HfNbTi2C4 (space group P2/m, #10)
functional: optB88-vdW
density of states within about 0.2 eV of the Fermi level: 0.252 states/eV per atom